DFT results

compound & space group & theory & result \\
\hline
Ce$_{4}$Pt$_{3}$Au & Pmm2 & LDA & unit cell volume 180.1 Å³; number of atoms in the cell 8 \\
α-La$_{2}$S$_{3}$ & - & revTPSS & unit cell volume (20 atoms) 499.0 Å³ \\
NaYF$_{4}$ & I4$_{1}$/amd & HSE & unit cell volume (24 atoms) 317.0 Å³; volume per atom 13.21 Å³ \\
YRh$_{2}$Zn$_{4}$ & P4$_{2}$/mnm & r²SCAN & unit cell volume (Z = 2) 226.7 Å³ \\
double perovskite Ba$_{2}$NiWO$_{6}$ & - & r2SCAN+U & unit cell volume (Z = 4) 528.8 Å³ \\
Hf3PtAl3Ge2 & P-62m & SevenNet-0 (machine-learned potential) & unit cell volume (Z = 1) 156.4 Å³ \\
Cu$_{12}$Ni$_{2}$SiTe$_{12}$ & P1 & GGA-PBEsol & unit cell volume (27 atoms) 571.0 Å³ \\
RuCu$_{4}$Au$_{4}$ & I4/mmm & GGA-PBEsol & unit cell volume 257.1 Å³; number of formula units Z 2 \\
Ni$_{2}$Sn$_{3}$ & P6$_{3}$/mmc & r²SCAN & unit cell volume 186.6 Å³; number of formula units Z 2 \\
CoPtF6 & R-3 & GGA-PBEsol & unit cell volume (hexagonal axes) 296.4 Å³; number of formula units Z 3 \\
Si$_{2}$Se & P2$_{1}$/m & r2SCAN+rVV10 & unit cell volume (Z = 2) 137.0 Å³ \\
Ag$_{2}$Cu$_{3}$AuI$_{6}$ & P$\bar{4}$m2 & optB86b-vdW & unit cell volume 340.1 Å³; number of atoms in the cell 12 \\
Sc3S2 & R-3m & r2SCAN+rVV10 & unit cell volume (hexagonal axes, 15 atoms) 290.6 Å³ \\
Th2Ge2As & I4/mmm & r2SCAN+rVV10 & unit cell volume (20 atoms) 504.6 Å³ \\
CaAlNO & Pmc2$_{1}$ & GGA-PBEsol & unit cell volume 105.9 Å³; number of atoms in the cell 8 \\
Sc$_{2}$ZrSiP$_{2}$S$_{12}$ & P$\bar{1}$ & r2SCAN+rVV10 & unit cell volume 871.2 Å³; number of atoms in the cell 36 \\
Li$_{2}$TeO$_{4}$ & Pbcn & r2SCAN+rVV10 & unit cell volume (28 atoms) 283.9 Å³ \\
TiV$_{3}$O$_{8}$ & P2/m & rVV10 & unit cell volume (Z = 1) 123.0 Å³; volume per atom 10.25 Å³ \\
NdB$_{4}$ & P4/mbm & GGA-PBE & unit cell volume (Z = 4) 215.8 Å³ \\
ordered Cd$_{0.75}$Hg$_{0.25}$S$_{0.5}$Se$_{0.5}$ & Pmm2 & PBE+D3(BJ) & unit cell volume (8 atoms) 217.0 Å³ \\
Cs$_{2}$PdSe$_{8}$ & I4$_{1}$/acd & GGA-PBE & unit cell volume (88 atoms) 3209 Å³ \\
CaCl$_{2}$ & Fm$\bar{3}$m & PET-OMAD-S+D3(BJ) (machine-learned potential) & unit cell volume 280.2 Å³; number of atoms in the cell 12 \\
Cu$_{6}$ZnGe & P$\bar{6}$m2 & r2SCAN+rVV10 & unit cell volume (8 atoms) 95.52 Å³ \\
Al$_{5}$BiAs$_{2}$Se$_{3}$ & Pmm2 & r²SCAN & unit cell volume (11 atoms) 283.2 Å³; volume per atom 25.74 Å³ \\
CoAl & P4/mmm & r²SCAN & unit cell volume (2 atoms) 22.50 Å³ \\
ZnGe$_{2}$SiO$_{5}$ & P3m1 & r2SCAN+rVV10 & unit cell volume (9 atoms) 114.1 Å³; volume per atom 12.67 Å³ \\
Ba$_{2}$CaTcO$_{6}$ & I4/m & GGA-PBEsol & unit cell volume 284.8 Å³; number of atoms in the cell 20 \\
In$_{2}$GaN$_{3}$ & Cm & PET-OMAD-S (machine-learned potential) & unit cell volume (Z = 4) 337.2 Å³ \\
MgBi & P63/mmc & GGA-PBEsol & unit cell volume (Z = 2) 110.1 Å³; volume per atom 27.53 Å³ \\
Cs$_{2}$Ag$_{2}$TiTe$_{4}$ & C222 & GGA-PBE & unit cell volume (18 atoms) 671.0 Å³; volume per atom 37.28 Å³ \\
ordered In$_{0.5}$Ga$_{0.25}$Al$_{0.25}$N & I$\bar{4}$ & r2SCAN+D3(BJ) & unit cell volume 206.3 Å³; number of atoms in the cell 16 \\
K$_{2}$CaCdBiSb & I2$_{1}$2$_{1}$2$_{1}$ & HISS & unit cell volume 860.4 Å³; number of atoms in the cell 24 \\